{"compound": "Cs2CaH4", "space_group": "I4/mmm", "method": "r2SCAN", "mean Bader basin volume (Cs) [Å³]": 40.2, "mean Bader basin volume (Ca) [Å³]": 14.5, "mean Bader basin volume (H) [Å³]": 16.8}
{"compound": "tetragonal Zn₂Ir₅SiB₂", "space_group": "P4/mbm, No. 127", "system": "193Ir Mössbauer spectrum", "method": "r2SCAN", "mean isomer shift against Ir metal [mm/s]": -0.74}
{"compound": "hexagonal In₃PtNi₂Mg₃", "space_group": "P6̄2m, No. 189", "method": "r2SCAN", "width of hyperbolic range [eV]": 0.00, "mean interband ε2 from 800 to 2500 nm": 45}
{"compound": "trigonal Ca₂BaO₃", "space_group": "P3̄m1, No. 164", "method": "r2SCAN", "energy above hull [meV/atom]": 88, "cohesive energy [eV/atom]": 5.43, "density [g/cm³]": 4.58}